{"formula": "PtScSi2", "sg": "Pnma", "xc": "r²SCAN", "resistivity at 300 K of a square wire 8 nm wide in r2SCAN [μΩ cm]": 32.2}